Simulation summary

An aluminum antisite on the niobium site (AlNb) in Ba$_2$AlNbO$_6$ [No. 225] was studied in r²SCAN with HSE06 band edges, where its unpaired-spin count for q = -1 equals 1 and its unpaired-spin count for q = -2 equals 0.00.

Within r²SCAN with HSE06 band edges, a vacant sodium site (VNa) in Na$_2$MgSi$_5$O$_{12}$ pyroxene (Wyckoff position 2e at (0, 0.05, 0.25)) (remark: further charges may be stable) is found to have an unpaired-spin count for q = 0 of 1 and an unpaired-spin count for q = -1 of 0.00.

The gallium self-interstitial (Ga$_{i}$) in Sr$_3$Ga$_2$P$_4$ [No. 15] was studied in r²SCAN with HSE06 band edges (remark: further charges may be stable), where its unpaired-spin count for q = +3 equals 0.00, its unpaired-spin count for q = +1 equals 0.00 and its unpaired-spin count for q = 0 equals 1.

A substitutional cobalt impurity at the magnesium site (CoMg) in CaMg$_3$GeN$_4$ [No. 8] (crystallographic site 2a located at 0.34, 0, 0.54) was studied in r²SCAN with HSE06 band edges (remark: further charges may be stable), where its unpaired-spin count for q = +1 equals 4 and its unpaired-spin count for q = 0 equals 3.